Ti2CH2 in P3m1 / DFT-r2SCAN / ρ(300 K) for 8 nm × 8 nm wire (r2SCAN, SOC-corrected where applicable): 39.9 μΩ·cm / Drude relaxation time at room temperature (r2SCAN, with any spin-orbit correction): 25.0 fs / phonon-limited electrical resistivity at 77 K from the Ziman formula: 0.78 μΩ·cm / plasma energy ħω_p calculated with r2SCAN, including any SOC shift: 3.43 eV / temperature coefficient of the phonon-limited resistivity at room temperature (r2SCAN, with any spin-orbit correction): 0.528 % per K / resistivity anisotropy ρ_max/ρ_min (r2SCAN, with any spin-orbit correction): 1.00
LiAgGa in P63/mmc / DFT-r2SCAN / ρ(300 K) for 8 nm × 8 nm wire (r2SCAN, SOC-corrected where applicable): 22.2 μΩ·cm / Drude relaxation time at room temperature (r2SCAN, with any spin-orbit correction): 7.5 fs / r2SCAN Ziman electron-phonon resistivity at 77 K, SOC-corrected where applicable: 2.48 μΩ·cm / plasma energy ħω_p calculated with r2SCAN, including any SOC shift: 7.34 eV / temperature coefficient of the phonon-limited resistivity at room temperature (r2SCAN, with any spin-orbit correction): 0.351 % per K / resistivity anisotropy ρ_max/ρ_min (r2SCAN, with any spin-orbit correction): 1.17
3R-calcium disilicide in R-3m, spin-orbit: if heavy / DFT-r2SCAN / ρ(300 K) for 8 nm × 8 nm wire (r2SCAN, SOC-corrected where applicable): 61.1 μΩ·cm
Ti4C3S in P63/mmc / DFT-r2SCAN / ρ(300 K) for 8 nm × 8 nm wire (r2SCAN, SOC-corrected where applicable): 67.3 μΩ·cm / Drude relaxation time at room temperature (r2SCAN, with any spin-orbit correction): 38.3 fs / r2SCAN Ziman electron-phonon resistivity at 77 K, SOC-corrected where applicable: 1.43 μΩ·cm / plasma energy ħω_p calculated with r2SCAN, including any SOC shift: 2.06 eV / temperature coefficient of the phonon-limited resistivity at room temperature (r2SCAN, with any spin-orbit correction): 0.487 % per K / resistivity anisotropy ρ_max/ρ_min (r2SCAN, with any spin-orbit correction): 1.10